Q: What does PET-OMAD-S (machine-learned potential) give for ordered Ge0.2Si0.8C (I-4, no. 82)?
A: The cell volume V (20 atoms) is 212.7 Å³ and the volume per atom is 10.64 Å³.

Q: What does r2SCAN meta-GGA give for CaZnP2O7 (P21/c)?
A: The cell volume V (44 atoms) is 527.1 Å³.